DFT results

[GGA-PBEsol] trigonal CaInVF6 (#149): total spin moment per formula unit = 2.00 μB
[r²SCAN] orthorhombic Ta2TiFe3As3 (#38) (remark: doubtful: it relaxed to a cell whose proportions differ from the given one's by over 8%; another spin order may be lower): total spin moment per formula unit = 6.21 μB
[r2SCAN+rVV10] triclinic BaP7 (#2): total spin moment per formula unit = 0.00 μB
[DFT-LDA] AlVSe2Te2 (Pm) (remark: another spin order may be lower): total spin moment per formula unit = 0.82 μB
[r²SCAN] trigonal KNaTeO3 (#147): total spin moment per formula unit = 0.00 μB
[GGA-PBE] hexagonal Au2BeZn2 (#187): total spin moment per formula unit = 0.00 μB
[r2SCAN+rVV10] FeMnCo2Ni8 (P-31m) (remark: another spin order may be lower): total spin moment per formula unit = 15.61 μB
[r²SCAN] WC-type MoC: total spin moment per formula unit = 0.00 μB
[r²SCAN] trigonal In2RuO5 (#164) (remark: the magnetic order is undecided): total spin moment per formula unit = 0.00 μB
[GGA-PBEsol] Y7Co5Ni12 (P-3m1) (remark: the magnetic order is undecided): total spin moment per formula unit = 0.00 μB
[r²SCAN] orthorhombic Na3Er4CuPd24O32 (#44) (remark: 4f moments left out): total spin moment per formula unit = 0.00 μB
[rev-vdW-DF2] monoclinic MnNiAs2S6 (#5) (remark: another spin order may be lower): total spin moment per formula unit = 1.05 μB
[HSE] trigonal Sr2SbAs3O12 (#162): total spin moment per formula unit = 0.00 μB
[r²SCAN] YbIr2Ge2 (P4/nmm): total spin moment per formula unit = 0.00 μB
[r²SCAN] trigonal NaLi2Cr6O12 (#147) (remark: another spin order may be lower): total spin moment per formula unit = 14.99 μB
[r²SCAN] monoclinic Na2Rh2US6 (#12): total spin moment per formula unit = 0.00 μB
[r²SCAN] Sr2NiIr3Ge4 (P-4m2): total spin moment per formula unit = 0.53 μB
[r2SCAN+U+rVV10] orthorhombic TiO(SO3) (#19): total spin moment per formula unit = 0.00 μB
[r2SCAN+rVV10] hexagonal Sm10Sb3Te3 (#189) (remark: 4f moments left out): total spin moment per formula unit = 0.00 μB
[r2SCAN+rVV10] tetragonal CsLi2Ba2Pt2 (#139) (remark: the magnetic order is undecided): total spin moment per formula unit = 0.20 μB
[r²SCAN] triclinic Li4FeN2 (#2): total spin moment per formula unit = 0.00 μB
[r²SCAN] monoclinic Sc8CoNi2 (#12): total spin moment per formula unit = 0.17 μB
[r2SCAN+U] monoclinic Ba2MnO3 (#15): total spin moment per formula unit = 0.00 μB
[HSE] orthorhombic Ni3(PO4)2 (#64) (remark: the magnetic order is undecided): total spin moment per formula unit = 2.00 μB
[r²SCAN] tetragonal SrMg2Au4 (#139): total spin moment per formula unit = 0.00 μB
[GGA-PBE] betaII-Li2FeSiO4: total spin moment per formula unit = 0.00 μB
[r2SCAN+U] triclinic LiMn2O2(AsO4) (#2): total spin moment per formula unit = 0.00 μB
[HSE] orthorhombic SrZnO2 (#26): total spin moment per formula unit = 0.00 μB
[r2SCAN+U] monoclinic CaBiO2Cl (#11): total spin moment per formula unit = 0.00 μB
[r²SCAN] tetragonal PdTl2 (#140): total spin moment per formula unit = 0.00 μB
[r²SCAN] orthorhombic Ge3SiO8 (#65): total spin moment per formula unit = 0.00 μB
[r²SCAN] orthorhombic FePtGe2 (#26): total spin moment per formula unit = 0.00 μB